Calculated properties

1. La2Al2TeSe3 (space group Pm): vdW-DF2 cell volume V (8 atoms) 233.7 Å³, volume per atom 29.21 Å³
2. Ga₃AlN₂As₂ (space group No. 42): TM cell volume V 516.9 Å³, number of atoms in the cell 32
3. L12 PdAu3 (space group Pm-3m): HSE06+D3 cell volume V 64.04 Å³, number of formula units Z 1
4. Sc₄AlN₅ (space group No. 139): PBE cell volume V (20 atoms) 220.6 Å³, volume per atom 11.03 Å³
5. corundum-type In₂O₃ (space group No. 167): PW91 cell volume V (hexagonal axes) 393.3 Å³, number of formula units Z 6, volume per atom 13.11 Å³
6. chalcopyrite CdGeAs2 (space group I-42d): AM05 cell volume V (Z = 4) 403.1 Å³
7. Ge2Si (space group P-3m1): GFN1-xTB (tight binding) cell volume V (Z = 2) 140.6 Å³, volume per atom 23.44 Å³
8. La2NiTiS6 (space group Fm-3m): MACE-MPA-0 (machine-learned potential) cell volume V 811.1 Å³, number of atoms in the cell 40, volume per atom 20.28 Å³